Simulation summary

- Mg₂PdIn (P4/mmm, tetragonal): PET-OMat-S (machine-learned potential) bulk modulus 62 GPa
- ordered KCd₀.₅Zn₀.₅Cl₃ (R-3, rhombohedral): HSE06 calculated energy gap 3.74 eV
- ordered Ta₀.₇₅Nb₀.₂₅As (C2, monoclinic): PBEsol lowest optical-branch frequency at the BZ center (negative for an imaginary mode) 100.3 1/cm
- Ba2Pd2Bi (Immm): r2SCAN+rVV10 electronic DOS at the Fermi energy 0.46 per eV per atom
- ZrVSe4 (C2/m): r2SCAN-L electronic DOS in a window of about ±0.2 eV centered on the Fermi energy 0.429 states/eV per atom, degree of spin polarisation around EF 71.64 %, largest atomic spin magnetic moment 1.340 μ_B
- YPd₂Sn (10-10) (P6₃/mmc, hexagonal), 3.9 Å slab: PBEsol (remark: doubtful) electronic DOS in a window of about ±0.2 eV centered on the Fermi energy 0.625 states/eV per atom
- Ca₂Pd₃AuGa₄ (P-4m2, tetragonal): r2SCAN elastic tensor component C11 110 GPa, elastic tensor component C12 66.3 GPa, elastic tensor component C13 94.4 GPa, elastic tensor component C33 112 GPa, elastic tensor component C44 25.2 GPa, elastic tensor component C66 12.6 GPa
- MgZrPtZn (F-43m, cubic): r2SCAN interband contribution to ε2 at 3 eV 11, interband contribution to ε2 at 5 eV 10
- Mg₂CdHf₃N₆ (P31m, trigonal): SevenNet-l3i5 (machine-learned potential) ΔHf -1.22 eV/atom
- Au₆Zn₇ (R-3m, rhombohedral): r2SCAN average interband ε₂ between 800 and 2500 nm 50
- gallium orthoniobate (I-4, tetragonal): PBEsol (remark: doubtful) longitudinal sound velocity vl (polycrystalline) 5.633 km s⁻¹
- Sr2ZnHfS5 (Cmc21), (100) surface, ending in half a plane of Sr2ZnHfS5 over Sr2ZnHfS5: r2SCAN position of filled surface states above the valence band edge 0.27 eV, tensile surface stress τ averaged over in-plane directions 0.1 N/m
- Ag₂Au₈Al (C2/m, monoclinic): r2SCAN ΔHf -0.11 eV/atom
- Cd₃S₂Te (I-4m2, tetragonal): SevenNet-l3i5+D3(BJ) (machine-learned potential) mean atomic volume 28.1 A^3/atom
- silver tantalate (R-3c, rhombohedral): r2SCAN ⟨q_Bader⟩(Ag) 0.71 e, ⟨q_Bader⟩(Ta) 3.07 e, ⟨q_Bader⟩(O) -1.26 e
- Cu₂MgSiSe₃S (Cm, monoclinic): r2SCAN electron effective mass mn* (density of states) 0.20 m0, effective density of states in the conduction band at 300 K 2.2e+18 cm⁻³, E_CB2 − E_CB1 0.54 eV, mh* 1.0 m0, valence band DOS mass 1.8 m0, 300 K effective density of valence-band states NV 6.2e+19 cm⁻³
- Ca₂Si₃O₈ (C2/m, monoclinic), +1% (001) biaxial strain: HSE06 calculated energy gap 6.24 eV
- CoPd2Al3 (P4/mmm), Au substituting for Co, 1 in 4: HSE06 electronic DOS in a window of about ±0.4 eV centered on the Fermi energy 0.239 states/eV per atom, degree of spin polarisation around EF -13.05 %, largest atomic spin magnetic moment 1.713 μ_B
- BaCuSnP (P4/nmm): r2SCAN+rVV10 450 nm reflectance 33 %, 550 nm reflectance 41 %, 633 nm reflectance 58 %, 650 nm reflectance 59 %
- KAmSiSe₄ (P2₁, monoclinic): r2SCAN+rVV10 ⟨q_Bader⟩(K) 0.84 e, ⟨q_Bader⟩(Am) 1.70 e, ⟨q_Bader⟩(Si) 2.26 e, ⟨q_Bader⟩(Se) -1.20 e
- Sc₂Zn₆Si₃ (P-62m, hexagonal): r2SCAN ΔHf -0.29 eV/atom
- BaAg₅S₄ (P-1, triclinic): r2SCAN+rVV10 elastic tensor component C24 -0.5 GPa, elastic tensor component C25 -8.7 GPa, elastic tensor component C26 -16.4 GPa, elastic tensor component C34 -0.2 GPa, elastic tensor component C35 3.1 GPa, elastic tensor component C36 -6.4 GPa
- TiVPd₂Si₂ (P2₁/m, monoclinic): r2SCAN bulk modulus 169 GPa
- RbK₂GeF₈ (P2/m, monoclinic): r2SCAN m*h,a 44 m0
- MgCdZn2S4 (P-42m), +1% biaxial strain in the (001) plane: PBEsol lowest optical-branch frequency at the BZ center (negative for an imaginary mode) 68.66 1/cm
- C₆H₄BO₂Br (C2/c, monoclinic): r2SCAN+rVV10 bulk modulus divided by modulus of rigidity 2.54, longitudinal wave velocity 2.88 km s⁻¹, transverse elastic wave velocity vt 1.46 km s⁻¹, mean sound speed 1.64 km s⁻¹, Debye temperature 216 K, minimum phonon thermal conductivity 0.63 W/m-K
- Na3TlCe2Se6 (C2/m): r2SCAN+rVV10 distance between the nearest cerium and selenium atoms 2.91 Å, distance between the nearest thallium and selenium atoms 2.93 Å, distance between the nearest sodium and selenium atoms 2.98 Å
- ordered Mg₀.₅Cd₀.₅S (P-4m2, tetragonal), T = 300 K: r2SCAN frequency below which phonons contribute 50% of κL in 100 nm grains 72 1/cm, frequency below which phonons contribute 90% of κL in 100 nm grains 172 1/cm
- ScCu₂Ge₂ (P4/nmm, tetragonal): r2SCAN 400–700 nm absorption cross section per volume of a sphere in water in the small-particle limit 14 μm²/μm³, 700–1350 nm absorption cross section per volume of a sphere in water in the small-particle limit 4.0 μm²/μm³
- Na₄MgGe₂S₆ (C2, monoclinic): r2SCAN distance between the nearest germanium and sulfur atoms 2.21 Å, distance between the nearest magnesium and sulfur atoms 2.66 Å, distance between the nearest sodium and sulfur atoms 2.80 Å
- Hf₄ZnGa₁₀Al (P4mm, tetragonal): r2SCAN ⟨q_Bader⟩(Hf) 1.23 e, ⟨q_Bader⟩(Zn) -0.32 e, ⟨q_Bader⟩(Ga) -0.48 e, ⟨q_Bader⟩(Al) 0.22 e
- Sn₂GeTe₃ (Immm, orthorhombic): HSE06 calculated energy gap 0.23 eV